When Br8 Cs3 In3 Pb1 [R-3m, #166] is calculated with r2SCAN+rVV10, the calculated least direct gap with spin-orbit coupling is 2.57 eV.
When Se6 Sn1 Te2 [C2/m, #12] is calculated with r2SCAN+rVV10, the calculated least direct gap with spin-orbit coupling is 0.69 eV.
We ran r²SCAN on KTlCa2F8 [Pmmm] and found that its calculated least direct gap with spin-orbit coupling is 2.86 eV.
When Br7 In3 Te1 [Cm, #8] is calculated with r2SCAN+rVV10, the calculated least direct gap with spin-orbit coupling is 2.04 eV.
We ran r2SCAN+rVV10 on Sr4AsNTe [Cmcm] and found that its calculated least direct gap with spin-orbit coupling is 0.77 eV.
We ran r²SCAN on O6 Ra1 Te1 Ti1 [P-31c, #163] and found that its calculated least direct gap with spin-orbit coupling is 2.82 eV.
When Na1 S2 Tl1 [R-3m, #166] is calculated with r²SCAN, the calculated least direct gap with spin-orbit coupling is 1.23 eV.
When Mg2 N3 Ta1 [C2/m, #12] is calculated with r²SCAN, the calculated least direct gap with spin-orbit coupling is 1.92 eV.
We ran r2SCAN+rVV10 on Ag1 F4 O2 Re1 [P-42_1m, #113] and found that its calculated least direct gap with spin-orbit coupling is 1.84 eV.
When Ag1 Hg1 Sb1 Se2 [P2_1/m, #11] is calculated with r2SCAN+rVV10, the calculated least direct gap with spin-orbit coupling is 0.45 eV.
When LiTlYBr5 [C2/c] is calculated with r2SCAN+rVV10, the calculated least direct gap with spin-orbit coupling is 3.92 eV.
We ran r2SCAN+rVV10 on Cl5 Ge1 Li1 Tl2 [Cmc2_1, #36] and found that its calculated least direct gap with spin-orbit coupling is 3.01 eV.